Computed values

At the DFT-r2SCAN level, orthorhombic Lu₃O₄Cl (space group Cmcm, #63) shows a volume of the unit cell of 462.4 Å³ and a number of formula units Z of 4.
According to PET-MAD-S 1.6 (machine-learned potential), cubic CsW₂C₆ (space group Fd3̄m, #227) has a unit cell volume of 1490 Å³ and a number of atoms in the cell of 72.
According to DFT-r2SCAN, trigonal TiTa (space group P3m1, #156) has a unit-cell volume of 107.2 Å³ and a number of formula units Z of 3.
At the DFT-r2SCAN level, trigonal NaCuAl₂O₄ (space group P3̄m1, #164) shows a conventional cell volume of 77.20 Å³ and a number of atoms in the cell of 8.